hexagonal CoMo3Zr2 (space group No. 194); r²SCAN; DOS(EF) 0.81 per eV per atom
orthorhombic In3Pd13 (space group No. 38); r²SCAN; DOS(EF) 0.55 per eV per atom
tetragonal Pt2RhNi (space group No. 123); r²SCAN; DOS(EF) 1.17 per eV per atom
cubic Ni2Ti4C (space group No. 227); r²SCAN; DOS(EF) 0.87 per eV per atom
hexagonal Pd5La3 (space group No. 189); r²SCAN; DOS(EF) 0.39 per eV per atom
tetragonal Al3Ga4MgBa2 (space group No. 115); r²SCAN; DOS(EF) 0.31 per eV per atom
Ca4Ni (space group Ibam); r²SCAN; DOS(EF) 0.74 per eV per atom
monoclinic Ir3Ru3V2 (space group No. 6); r²SCAN; DOS(EF) 0.89 per eV per atom
orthorhombic ZnAuBa2 (space group No. 38); r²SCAN; DOS(EF) 0.82 per eV per atom
tetragonal CoLaN (space group No. 131); r²SCAN; DOS(EF) 0.26 per eV per atom
monoclinic PbAgRb2Cl6 (space group No. 14); r²SCAN+rVV10; DOS(EF) 0.16 per eV per atom
hexagonal Al3Au2Y3 (space group No. 189); r²SCAN; DOS(EF) 0.56 per eV per atom
cubic RhH (space group No. 225); r²SCAN; DOS(EF) 0.50 per eV per atom
cubic Pt2LaCa (space group No. 225); r²SCAN; DOS(EF) 0.45 per eV per atom
orthorhombic ZnPdYb (space group No. 62); r²SCAN; DOS(EF) 0.67 per eV per atom
tetragonal Pd2ScGe3 (space group No. 139); r²SCAN; DOS(EF) 0.44 per eV per atom
monoclinic Sn2Au8Ge (space group No. 12); r²SCAN; DOS(EF) 0.32 per eV per atom
monoclinic Pt9Dy2Ge3 (space group No. 15); r²SCAN; DOS(EF) 0.33 per eV per atom
orthorhombic Be5Rh3 (space group No. 65); r²SCAN; DOS(EF) 0.12 per eV per atom
cubic BiFe6Y12 (space group No. 204); r²SCAN; DOS(EF) 0.95 per eV per atom
monoclinic Ga3Co2Sc2 (space group No. 12); r²SCAN; DOS(EF) 0.47 per eV per atom
trigonal ordered Ba0.5Ca0.5MgSn (space group No. 164); r²SCAN; DOS(EF) 0.13 per eV per atom
Y6GeAs2Te3 (space group C2/m); r²SCAN+rVV10; DOS(EF) 0.32 per eV per atom
orthorhombic Ni14CoMg (space group No. 38); r²SCAN; DOS(EF) 1.10 per eV per atom
tetragonal BiLaSb2 (space group No. 123); r²SCAN+rVV10; DOS(EF) 0.55 per eV per atom
triclinic ordered Mg1.5Zn2.5Ag (space group No. 2); r²SCAN; DOS(EF) 0.23 per eV per atom
LiNi4Al3 (space group P4/mmm); r²SCAN; DOS(EF) 0.40 per eV per atom
cubic IrYP (space group No. 198); r²SCAN; DOS(EF) 0.18 per eV per atom
orthorhombic NiTiSi; r²SCAN; DOS(EF) 0.12 per eV per atom
hexagonal Bi3Ga3Zr10 (space group No. 189); r²SCAN; DOS(EF) 0.52 per eV per atom
orthorhombic AlPtCa (space group No. 62); r²SCAN; DOS(EF) 0.42 per eV per atom
tetragonal Sn4CuV (space group No. 124); r²SCAN; DOS(EF) 0.52 per eV per atom